First-principles data

Within DFT-r2SCAN, Y₃Mg₄Au₄ in Immm, No. 71 is found to have an energy above hull of 31 meV/atom, a cohesive energy of 3.68 eV/atom, a states at Fermi level of 0.71 per eV per atom, an unenhanced Sommerfeld coefficient of 18.4 mJ/(mol K²), a density of 7.81 g/cm³ and a formation energy with spin-orbit coupling of -0.720 eV/atom.

Al₂TeO₆ in P4₂/mnm, No. 136 was studied in a learned potential, harmonic, on a structure that the potential relaxed and DFT didn't, where its ratio of the lowest phonon gap's upper edge to its lower (1 if there is no gap) by a learned potential equals 1.01, its zero-point energy by a learned potential equals 91.3 meV per atom and its vibrational entropy at 298 K by a learned potential equals 105.3 J/(mol K).